First-principles data

At the DFT (r2SCAN) level, IrPtAgO₆ [P-31c] shows a field gradient Vzz (Ag) of 3.18 ×10²¹ V/m², a field gradient Vzz (O) of -10.2 ×10²¹ V/m², a field gradient's asymmetry (O) of 0.27, a quadrupole coupling size (O) of 6.33 MHz and a highest NQR line (O) of 1.87 MHz.

At the r2SCAN+rVV10 level, HgLaKSe₃ [Cmcm] shows a field gradient Vzz (K) of -0.37 ×10²¹ V/m², a field gradient's asymmetry (K) of 0.91, a quadrupole coupling size (K) of 0.541 MHz, a highest NQR line (K) of 0.305 MHz, a field gradient Vzz (La) of 5.43 ×10²¹ V/m² and a field gradient's asymmetry (La) of 0.44.

At the DFT (r2SCAN) level, La2Cu2Ag3 [C2/m] shows a field gradient Vzz (La) of 4.17 ×10²¹ V/m², a field gradient's asymmetry (La) of 0.37, a quadrupole coupling size (La) of 20.7 MHz, a highest NQR line (La) of 4.38 MHz, a field gradient Vzz (Cu) of 5.28 ×10²¹ V/m² and a field gradient's asymmetry (Cu) of 0.73.

At the r2SCAN+rVV10 level, ScLa₃Sb₅ [P6₃/mcm] shows a field gradient Vzz (La) of 2.25 ×10²¹ V/m², a field gradient's asymmetry (La) of 0.01, a quadrupole coupling size (La) of 11.2 MHz, a highest NQR line (La) of 2.40 MHz, a field gradient Vzz (Sc) of -0.66 ×10²¹ V/m² and a field gradient's asymmetry (Sc) of 0.00.